Calculated properties

Formula & Symmetry & Case & Method & Remark & Electronic heat capacity coefficient γ [mJ/(mol K²)] \\
\hline
TiIr2 & Cmmm, No. 65 & - & PBEsol+DMFT & - & 4.344 \\
Ru2Ga & P21/m & - & PBEsol+DMFT & - & 6.399 \\
Sr2CoAuN & P4/mmm, No. 123 & - & PBEsol+DMFT & - & 15.555 \\
Sc2Ni3Ge2 & Cm, No. 8 & - & PBEsol+DMFT & - & 16.996 \\
La2NiS (001) surface & Cmcm, No. 63 & 4.1 Å film & PBEsol+DMFT & doubtful: the k-mesh, or the interpolation on it, may be too coarse & 6.700 \\
Hf2NiAl3 & R-3m, No. 166 & - & PBEsol+DMFT & - & 10.944 \\
Ti3S3Se2Te & P3m1, No. 156 & - & PBEsol+DMFT & - & 6.219 \\
Nb6MoSn & Pm-3, No. 200 & - & PBEsol+DMFT & - & 12.192 \\
BaRuAs & P4/nmm & - & PBEsol+DMFT & - & 5.544 \\
Ir5RhAl6 (010) surface & Cmmm, No. 65 & 19.0 Å film & PBEsol+DMFT & - & 6.65 \\
SmCoSb2 & P4/nmm, No. 129 & - & PBEsol+DMFT & - & 17.744 \\
VTaCSe2 & P3m1 & -0.75% biaxial strain in the (11-20) plane & PBEsol+DMFT & - & 2.695 \\
NiCu & Pnma & (100) surface, 3.5 Å film & PBEsol+DMFT & - & 30.48 \\
Ti6Al2C & Fm-3m, No. 225 & - & PBEsol+DMFT & - & 68.364 \\
ZrTaFe7 & Cm, No. 8 & - & PBEsol+DMFT & - & 135.36 \\
Pd3Au3In2 & Pmmm, No. 47 & -1.5% uniaxial strain along [001] & PBEsol+DMFT & - & 5.944 \\
NbRh2Cu & Fm-3m & - & PBEsol+DMFT & - & 3.176 \\
CoNi7 & Fm-3m, No. 225 & -0.5% biaxial strain in the (001) plane & PBEsol+DMFT & - & 175.76 \\
Ni2S3 & R-3m & at 4.5 GPa & PBEsol+DMFT & - & 5.095 \\
LaNi2AsN & Cmcm, No. 63 & +4.5% shear strain between [001] and [010] & PBEsol+DMFT & - & 10.480 \\
Co3Zn & P-6m2 & (11-20) surface, 6.3 Å film & PBEsol+DMFT & - & 125.00 \\
PtNiTe4 & P2/m & - & PBEsol+DMFT & - & 6.912 \\
HfNbNi & Ima2, No. 46 & on the lattice of TaNbNi & PBEsol+DMFT & - & 7.734 \\
Pt6Ni2Al & C2/m & - & PBEsol+DMFT & - & 33.678 \\
TiIrCo4 & F-43m, No. 216 & - & PBEsol+DMFT & - & 86.94 \\
Zr4FePd & P4/mmm, No. 123 & - & PBEsol+DMFT & - & 22.638 \\
Zr2IrCo & R-3m, No. 166 & - & PBEsol+DMFT & - & 18.596 \\
Zr3PtNi2Zn3 (10-10) surface & P-62m, No. 189 & 6.0 Å film & PBEsol+DMFT & - & 21.150 \\
VW2N3 & Cm, No. 8 & - & PBEsol+DMFT & - & 9.750 \\
Co2NiCu & P21/m, No. 11 & - & PBEsol+DMFT & - & 75.12 \\
Ta3Cu & Pm-3n, No. 223 & - & PBEsol+DMFT & - & 15.152 \\
HfTi2B6 & P6/mmm, No. 191 & on the lattice of HfZr2B6 & PBEsol+DMFT & - & 3.087 \\